First-principles data

When Ag2CdGeTe3Se (Cm) (at 300 K) is calculated with r²SCAN+rVV10, the median mean free path of heat-carrying phonons is 7.8 nm, the median speed of heat-carrying phonons is 1.4 km s⁻¹ and the median τ of heat-carrying phonons is 5.9 ps. We ran r²SCAN+rVV10 on C13H16AgClN2 (P-1) and found that its Ag-site Vzz is -24.4 ×10²¹ V/m², its η of the EFG at Ag is 0.50, its Cl-site Vzz is 7.86 ×10²¹ V/m², its η of the EFG at Cl is 0.48, its absolute value of eQV_zz/h at the chlorine nucleus is 15.5 MHz and its highest zero-field quadrupole resonance frequency of the Cl nuclei is 8.05 MHz. When a neutral Sc vacancy in ScPt3Al2 (P63/mmc) (48-atom cell, from the pure elements) is calculated with DFT-r2SCAN (remark: doubtful), the formation enthalpy is 4.49 eV. We ran DFT-r2SCAN on ReRh2Pt2 (I4/mmm) and found that its η of the EFG at Re is 0.00, its Rh-site Vzz is 0.93 ×10²¹ V/m² and its η of the EFG at Rh is 0.00. We ran DFT-r2SCAN on FeTc3O12 (R3c) and found that its magnetic moment is 0.00 μ_B/atom. We ran r²SCAN+rVV10 with HSE06 band edges on a Ga-on-Te antisite defect (Ga_{Te}) in chalcopyrite silver gallium ditelluride (in the growth that favours it most) (remark: further charges may be stable) and found that its defect formation energy E^f for a mid-gap Fermi level is 2.06 eV. We ran DFT-HSE06 on RaSr2MgSi2O8 (P-3m1) and found that its calculated minimum direct band gap is 6.65 eV, its calculated fundamental gap including spin–orbit effects is 6.39 eV and its calculated smallest same-k valence-to-conduction gap with SOC is 6.64 eV. We ran DFT-r2SCAN on Nb2P (Pmma) and found that its shear modulus of elasticity is 115 GPa, its modulus of elasticity is 291 GPa, its Poisson coefficient is 0.27, its mass per unit volume is 7.51 g cm⁻³, its bulk modulus under hydrostatic loading is 211 GPa and its universal elastic anisotropy (AU) is 0.05.